Simulation summary

| Formula | Space group | Theory | Result | experimental value |
|---|---|---|---|---|
| Nb2Te | P4/nmm | r2SCAN+D4 | shear modulus 33 GPa; Young's modulus 84 GPa | - |
| Sn4SbTe7 | P-3m1 | r2SCAN+rVV10 | shear modulus 9.8 GPa; Young's modulus 26.7 GPa; Poisson ratio 0.37; density 6.43 g/cm³; hydrostatic bulk modulus 32.4 GPa; universal anisotropy index 3.0 | - |
| Ca3Ni | Cmcm | r2SCAN+rVV10 | shear modulus 13.3 GPa; Young's modulus 34.2 GPa; Poisson ratio 0.28; density 2.47 g/cm³; hydrostatic bulk modulus 25.5 GPa; universal anisotropy index 0.31 | - |
| Sc2ZrNiAg2Al3 | Amm2 | r2SCAN | shear modulus 49.3 GPa; Young's modulus 129 GPa; Poisson ratio 0.30; density 5.57 g/cm³; hydrostatic bulk modulus 109 GPa; universal anisotropy index 0.87 | - |
| Ti2FeIrSb2 | R3m | r2SCAN | shear modulus 64.1 GPa; Young's modulus 165 GPa; Poisson ratio 0.29; density 8.76 g/cm³; hydrostatic bulk modulus 131 GPa; universal anisotropy index 0.02 | - |
| NiRu8Zn7Sb8 | Fm-3m | r2SCAN+rVV10 | shear modulus 72 GPa; Young's modulus 184 GPa | - |
| hcp Zn | P63/mmc | r2SCAN+rVV10 | shear modulus 49 GPa; Young's modulus 123 GPa | shear modulus = 42 GPa (polycrystal, 293 K), Young's modulus = 105 GPa (298 K) |
| La4BiSb2Te | P2/m | r2SCAN+rVV10 | shear modulus 32.4 GPa; Young's modulus 81.8 GPa; Poisson ratio 0.26; density 6.75 g/cm³; hydrostatic bulk modulus 57.5 GPa; universal anisotropy index 1.9 | - |
| Sn2O3 | C2/m | r2SCAN+rVV10 | shear modulus 29.9 GPa; Young's modulus 71.3 GPa; Poisson ratio 0.19; density 6.06 g/cm³; hydrostatic bulk modulus 25.9 GPa; universal anisotropy index 5.7 | - |
| KFe2As2 | I4/mmm | r2SCAN | shear modulus 23 GPa; Young's modulus 57 GPa | - |
| Hf3In | I4/mmm | r2SCAN | shear modulus 64.1 GPa; Young's modulus 161 GPa; Poisson ratio 0.26; density 12.4 g/cm³; hydrostatic bulk modulus 110 GPa; universal anisotropy index 0.57 | - |
| ZnFeF4 | Cmmm | r2SCAN+U | shear modulus 35 GPa; Young's modulus 96 GPa | - |